crystal; space group; system; functional; result
BaSO3; Pm; -; r²SCAN; "powder SHG coefficient 0.89 pm/V; maximum SHG coefficient d for parallel pump and harmonic polarizations 1.55 pm/V; Miller δ 0.122 pm/V"
cubic BAs; F-43m; -; HSE06 with spin-orbit coupling where it matters, averaged at 300 K, over all directions; average effective mass of holes with the HSE06 hybrid functional 0.33 m_e
Li2PtSb; F-43m, No. 216; -; r²SCAN; "volumetric mass density 8.75 g/cm³; decomposition energy (negative if stable) -19 meV per atom; E_coh per atom 3.58 eV atom⁻¹; N(E_F) 0.30 per eV per atom"
Sr2Fe3O3Se2; Pbam, No. 55; (100) face, top layer O, then Fe and SrSe; r²SCAN; surface formation energy 0.9 J m-2
K3VTe4; I-43m; -; vdW-DF3-opt2; heat of formation -0.7 eV atom⁻¹
U3Sb4; I-43d; -; r²SCAN+rVV10; occupied Sb 5p band centre relative to E_F -2.43 eV
RhPt2Bi4; C2/m, No. 12; -; r²SCAN; theoretical E_gap with SO coupling 0.00 eV
Sc3AuC; P-6, No. 174; -; r²SCAN; theoretical band gap E_g 0.0 eV
Si2H2Cl4; P2_1/c, No. 14; ε = +1.5% along [001], all other strain components zero; HSE06; theoretical band gap E_g 5.8 eV
Ge3Si3N8; R3, No. 146; +3% [0001] uniaxial strain; HSE06; theoretical band gap E_g 4.4 eV
C3H6BrLiN2; P2_1/c, No. 14; -; r²SCAN+rVV10; "energy above the convex hull 216 meV per atom; E_coh per atom 4.13 eV atom⁻¹; volumetric mass density 1.72 g/cm³"
IrCo5Al6; Cmmm; (010) surface, 18.2 Å film; PBEsol; near-Fermi-level density of states (DOS, window half-width ≈ 0.2 eV) 0.467 states/eV per atom
PdAgSb4; P2_1/c, No. 14; -; r²SCAN; "average Bader charge of Pd -0.53 e; average Bader charge of Ag -0.23 e; average Bader charge of Sb 0.19 e"
RhNpRuO6; P-31c, No. 163; -; r²SCAN shifted to the HSE06 gap; "theoretical offset of the absorption onset above the band gap 0.19 eV; direct optical absorption onset E_onset at 10 μm⁻¹ 2.21 eV; 589 nm absorption coefficient due to k-conserving transitions 2.4 per μm; limiting efficiency of a 0.5-micrometre-thick solar cell based on the direct absorption spectrum 25.4 %"
C15H20ClNO3; P-1, No. 2; -; r²SCAN+rVV10 shifted to the HSE06 gap; "refractive index at 589 nm in a direction 37° from the b axis 1.60; index of refraction at 589 nm for light polarized 15° from the c-axis 1.80; real part of the refractive index at 589 nm with the electric field 51° off the a axis 1.84"
ZrSnGe; Cmcm, No. 63; -; r²SCAN; D(E_F) 0.25 per eV per atom